DFT results

Q: What does LDA+U give for Sc$_{2}$O$_{3}$ (scandium sesquioxide) (P6$_{3}$/mmc)?
A: The unit cell volume is 118.1 Å³ and the number of atoms in the cell is 10.

Q: What does CHGNet 0.3.0 (machine-learned potential) give for rutile vanadium(IV) oxide (P4$_{2}$/mnm) (remark: doubtful: it relaxed to a cell whose proportions differ from the given one's by over 8%)?
A: The unit cell volume (Z = 2) is 61.81 Å³.

Q: What does GGA-PBEsol give for KLa$_{2}$Mg$_{4}$O$_{8}$Rb (I4/mmm)?
A: The unit cell volume is 476.5 Å³ and the number of formula units Z is 2.

Task: estimate the r²SCAN result for pyrite-type platinum diantimonide (Pa$\bar{3}$).
Answer: unit cell volume (12 atoms) 275.2 Å³